Simulation summary

| Compound | Symmetry | System | experiment | Method | Remark | Result |
|---|---|---|---|---|---|---|
| CsFeO2 | I-42d | double counting: following, kelvin: 600 | - | PBEsol+DMFT at 600 K | - | relative DMFT spectral weight of the magnetic ions at the poorer gap edge (taken as 0 for no gap or a gap set by a wide band) 43 % |
| HfSe2 (hafnium diselenide) | P-3m1 | - | - | r2SCAN meta-GGA | - | me* 0.49 mₑ |
| Rb6Po2S | P-3m1 | - | - | r2SCAN meta-GGA | - | V/N 49.7 Å³ per atom |
| Ca3La2O6 | C2/m | - | - | HSE06 hybrid DFT | - | calculated band-gap energy 5.14 eV |
| CoCl2 (cobalt chloride) | P42/nmc | - | CoCl2 (rhombohedral, R-3m): ordered moment 3.1 μB (for Co, neutron diffraction) | r²SCAN+rVV10 | - | maximum atomic magnetic moment μ_max 2.45 μ_B; μ_0M_s 0.00 T; energy gain of the FM state over the most stable alternative spin configuration -42 meV per magnetic atom |
| LiNiCoF6 | Cmmm | - | - | r²SCAN+U | - | net magnetization 0.22 μB per atom |
| SrCdSi | P63/mmc | - | - | r2SCAN meta-GGA | - | formation energy per atom -0.44 eV per atom |
| L12 YIn3 | - | - | - | r2SCAN meta-GGA | without LO-TO splitting | highest phonon wavenumber at q = 0 (without LO–TO splitting) 164 cm⁻¹ |